Simulation summary

Formula, Space group, Method, Remark, Result
tin platinum selenide SnPt2Se6, "C2/m, monoclinic", r2SCAN+D3(BJ), -, unit cell volume 420.4 Å³; number of atoms in the cell 18
cadmium mercury zinc sulfide Cd3HgZnS5, "R3m, rhombohedral", DFT (r2SCAN), -, unit cell volume (hexagonal axes) 729.3 Å³; number of formula units Z 3
dititanium monoxide, "R3, rhombohedral", DFT (r2SCAN), -, unit cell volume (hexagonal axes) 655.6 Å³; number of atoms in the cell 54
gallium indium nitride Ga2InN3, "I-4m2, tetragonal", DFT (PBEsol), -, unit cell volume 151.9 Å³; number of atoms in the cell 12
intermetallic Cu5AuZn6, "Cmmm, orthorhombic", DFT (r2SCAN), -, unit cell volume 312.5 Å³; number of formula units Z 2; volume per atom 13.02 Å³
intermetallic Ni8Ga, "I4/mmm, tetragonal", HSEsol, doubtful, unit cell volume 193.7 Å³; number of formula units Z 2
magnesium manganese oxide MgMn4O8, "P-1, triclinic", r2SCAN+U, -, unit cell volume (13 atoms) 144.2 Å³; volume per atom 11.09 Å³
Ba2Mn2Sb2O, P63/mmc, r2SCAN+rVV10, -, unit cell volume 379.4 Å³; number of atoms in the cell 14
hexagonal La2O2S, P-3m1, DFT (PBE), -, unit cell volume 99.55 Å³; number of formula units Z 1
Ir2Sn2SeS, Pc, DFT (PBEsol), -, unit cell volume 231.5 Å³; number of atoms in the cell 12
K2CuCl4·2H2O, "P42/mnm, tetragonal", r2SCAN+rVV10, -, unit cell volume (26 atoms) 420.4 Å³
yttrium orthotantalate, "I-4m2, tetragonal", MACE-MPA-0+D3(BJ) (machine-learned potential), -, unit cell volume 179.6 Å³; number of atoms in the cell 12
strontium vanadium chromium oxide Sr3VCr2O9, "P63/mmc, hexagonal", PBE+U, -, unit cell volume 362.7 Å³; number of atoms in the cell 30
B3N2As, I-4m2, DFT (PBEsol), -, unit cell volume (12 atoms) 97.54 Å³
rubidium sodium barium hydride RbNaBaH4, "I4mm, tetragonal", rev-vdW-DF2, -, unit cell volume (14 atoms) 260.4 Å³; volume per atom 18.60 Å³
AgPbSeF, P4/nmm, hybrid DFT (HSE06), -, unit cell volume 163.6 Å³; number of atoms in the cell 8
Tc4CoIr3, Amm2, DFT (r2SCAN), -, unit cell volume (16 atoms) 219.0 Å³
Ge3SiO8, "C2, monoclinic", DFT (PBEsol), -, unit cell volume 350.7 Å³; number of formula units Z 2
intermetallic Cs5Pt4Tl, "I-4, tetragonal", DFT (PBE), -, unit cell volume 822.6 Å³; number of atoms in the cell 20
Ga2AlAs2Sb, "P3m1, trigonal", TPSS, -, unit cell volume (Z = 1) 151.6 Å³; volume per atom 25.27 Å³
Sn3SSe5, P31m, DFT-LDA, -, unit cell volume (Z = 1) 219.7 Å³
HfBr2F2, "P4/mmm, tetragonal", HSE06+D3, -, unit cell volume 148.1 Å³; number of atoms in the cell 5
strontium hafnium titanium oxide Sr2HfTiO6, "P4/mmm, tetragonal", DFT (PBEsol), -, unit cell volume 127.8 Å³; number of atoms in the cell 10
intermetallic IrSn4, "Ccce, orthorhombic", DFT (PBEsol), -, unit cell volume 455.1 Å³; number of atoms in the cell 20; volume per atom 22.75 Å³
ZrSnSe4, Imma, DFT (PBE), -, unit cell volume (Z = 4) 665.7 Å³
thallium manganese chloride Tl2MnCl6, "Fm-3m, cubic", DFT (r2SCAN), -, unit cell volume 919.5 Å³; number of atoms in the cell 36
ScPdCdZn, F-43m, mBEEF, -, unit cell volume 278.5 Å³; number of atoms in the cell 16; volume per atom 17.41 Å³
In4Al2Sb3As3, "P3m1, trigonal", PET-MAD-S 1.6 (machine-learned potential), -, unit cell volume 355.9 Å³; number of atoms in the cell 12
Pb4CGe3, "P3m1, trigonal", SevenNet-l3i5 (machine-learned potential), doubtful: it relaxed to a cell whose proportions differ from the given one's by over 8%, unit cell volume 229.7 Å³; number of formula units Z 1
intermetallic Pt4Ag3Sn, "I4/mmm, tetragonal", PET-OMAD-S (machine-learned potential), -, unit cell volume 256.9 Å³; number of formula units Z 2; volume per atom 16.05 Å³
TiGeO4, "Cmmm, orthorhombic", DFT (PBE), -, unit cell volume (Z = 2) 124.3 Å³
Sb2TeO6, "C2/c, monoclinic", hybrid DFT (HSE06), -, unit cell volume 620.3 Å³; number of atoms in the cell 36